Computed values

At the PBEsol level, Pb₂HfBaO₆ (F4̄3m, cubic) shows an onset of the high-absorption region (α ≥ 10/μm) of 3.353 eV, a reflectance R at λ = 589 nm of 20.28 %, a refractive index at 589 nm of 2.639, an imaginary refractive index (589 nm) of 0.000, a refractive index at 193 nm of 2.157 and an imaginary refractive index (193 nm) of 1.149.

At the r2SCAN level, Rb2KYF6 (Fm-3m) shows an onset of the high-absorption region (α ≥ 10/μm) of 8.599 eV, a reflectance R at λ = 589 nm of 3.144 %, a refractive index at 589 nm of 1.431, an imaginary refractive index (589 nm) of 0.000, a refractive index at 193 nm of 1.543 and an imaginary refractive index (193 nm) of 0.000.

According to rev-vdW-DF2, CdI₃ (C2, monoclinic) has an onset of the high-absorption region (α ≥ 10/μm) of 2.221 eV, a reflectance R at λ = 589 nm of 27.77 %, a refractive index at 589 nm of 3.216, an imaginary refractive index (589 nm) of 0.186, a refractive index at 193 nm of 2.160 and an imaginary refractive index (193 nm) of 1.222.

According to HSE06, Cs2RbSbF6 (Fm-3m) has an onset of the high-absorption region (α ≥ 10/μm) of 5.264 eV, a reflectance R at λ = 589 nm of 4.535 %, a refractive index at 589 nm of 1.541, an imaginary refractive index (589 nm) of 0.000, a refractive index at 193 nm of 0.799 and an imaginary refractive index (193 nm) of 0.297.

According to r2SCAN, BaCaAl2O5 (Cm) (on the lattice of SrCaAl2O5) has an onset of the high-absorption region (α ≥ 10/μm) of 4.782 eV, a reflectance R at λ = 589 nm of 10.03 %, a refractive index at 589 nm of 1.927, an imaginary refractive index (589 nm) of 0.000, a refractive index at 193 nm of 2.193 and an imaginary refractive index (193 nm) of 0.198.

According to r2SCAN, AlScGa₄Y₂N₈ (Amm2, orthorhombic) has an onset of the high-absorption region (α ≥ 10/μm) of 3.494 eV, a reflectance R at λ = 589 nm of 20.28 %, a refractive index at 589 nm of 2.639, an imaginary refractive index (589 nm) of 0.000, a refractive index at 193 nm of 2.307 and an imaginary refractive index (193 nm) of 1.738.

At the r2SCAN level, Hg₃BeS₄ (P4̄3m, cubic) (at 1 GPa) shows an onset of the high-absorption region (α ≥ 10/μm) of 2.375 eV, a reflectance R at λ = 589 nm of 26.23 %, a refractive index at 589 nm of 3.055, an imaginary refractive index (589 nm) of 0.348, a refractive index at 193 nm of 2.311 and an imaginary refractive index (193 nm) of 1.506.

According to TASK, KCsS (Pnma, orthorhombic) has an onset of the high-absorption region (α ≥ 10/μm) of 5.544 eV, a reflectance R at λ = 589 nm of 7.252 %, a refractive index at 589 nm of 1.737, an imaginary refractive index (589 nm) of 0.000, a refractive index at 193 nm of 2.221 and an imaginary refractive index (193 nm) of 0.838.

According to HLE17, HfZr₂GeO₈ (I4̄, tetragonal) (1 + 1 superlattice) has an onset of the high-absorption region (α ≥ 10/μm) of 4.820 eV, a reflectance R at λ = 589 nm of 13.93 %, a refractive index at 589 nm of 2.191, an imaginary refractive index (589 nm) of 0.000, a refractive index at 193 nm of 2.692 and an imaginary refractive index (193 nm) of 0.954.